Calculations on silver (100) with a MnGa (001) overlayer with r2SCAN+rVV10 yield an interface separation energy of 3.03 J/m2 and a minimum distance across the interface d_min of 2.83 Å.
Calculations on La₂Mg₄PtCu in Amm2 with DFT-r2SCAN yield a heat of formation of -0.5 eV per atom.